Calculations on YSc2RhGa3Ge2 (space group Amm2) with r²SCAN yield a wavelength of the dip in R(λ) of 540 nm and a dip reflectivity R_dip of 49 %.
Calculations on Sc2PdGe2 (space group C2/m) with r²SCAN yield an electron occupation of the 3d subshell per scandium atom of 1.8, a centre of gravity of the occupied Sc 3d states with respect to the Fermi energy of -1.97 eV, an electron occupation of the 4d subshell per palladium atom of 9.3, a centre of gravity of the occupied Pd 4d states with respect to the Fermi energy of -3.85 eV, an electron occupation of the 4s subshell per germanium atom of 1.4 and a centre of gravity of the occupied Ge 4s states with respect to the Fermi energy of -9.12 eV.
With r²SCAN, we obtain for La2CuPtO6 (space group P2_1/c, no. 14) an energy above the ground-state hull of 8 meV per atom, an atomisation energy per atom of 5.71 eV per atom, a mass density of 8.33 g/cm3 and an energy of formation including the spin-orbit interaction of -2.269 eV per atom.
With r²SCAN+rVV10, we obtain for CsPuBr2Cl6 (space group P-1) an electron effective mass for density of states calculations of 21 m_0, an effective density of states in the conduction band at 300 K of 2.4e+21 per cm³, an energy offset of the next same-spin conduction band of 0.18 eV, a separation between Ec↑ and Ec↓ of 0.56 eV, an effective mass (holes) of 5.4 m_0 and a hole density-of-states effective mass of 3.8 m_0.
With r²SCAN+rVV10, we obtain for TiN(001) deposited on rutile-type SnO2(110) an interface spacing of 2.03 Å.
With r²SCAN, we obtain for TaRh2Zn (space group I4/mmm) a TCR at 300 K of 0.35 % per K, a resistivity ρ at T = 77 K of 2.4 uOhm cm, a 8 nm wire resistivity at 300 K along the best of three axes of 7.9 uOhm cm, a current-weighted carrier mean free path ℓ (300 K) of 12 nm, a Drude relaxation time at 300 K of 15 fs and an electronic thermal conductivity LσT at 300 K (Wiedemann–Franz) of 55 W/m·K.
Calculations on Na3ReF8 (space group I4/mmm) with r²SCAN yield an average spin moment per Re atom including induced moments of 2 Bohr magnetons.
With r²SCAN, we obtain for La3PtSi2 (space group Pnma) a ΔEf of -0.95 eV per atom.
With r²SCAN+rVV10, we obtain for the Mössbauer hyperfine parameters of 121Sb in SbSCl9 (space group C2/m, no. 12) an average Mössbauer isomer shift (IS) referenced to InSb of 4.69 mm/s.
With r²SCAN, we obtain for Sr2CuO2F2 (space group I4/mmm, no. 139) (evaluated at temperature T = 300 K) a median mean free path of heat-carrying phonons of 20 nm, a median heat-carrier speed of 2.9 km/s and a median lifetime of heat-carrying phonons of 6.8 ps.
With HSE, we obtain for SeS (space group P212121) an ion-clamped dielectric constant of 5.81, an index of refraction (n) of 2.41, an optical anisotropy Δn of 0.232, a normal-incidence reflectivity from ε∞ of 0.171 and an electronic contribution to the polarizability of 7.70 Å³ per formula unit.
Calculations on LaZnBi2 (space group I4/mmm, no. 139) with r²SCAN+rVV10 yield an unscreened plasma energy of the conduction electrons of 4.37 eV, a minimum unscreened plasma energy over polarizations of 1.61 eV, a position of the lowest plasmon resonance of 12.56 eV, an absorptance averaged over the solar spectrum in the opaque limit of 40 %, a visible light transmission (VLT) through a 10 nm film of 17 % and a spectral width of the hyperbolic regime of 0.08 eV.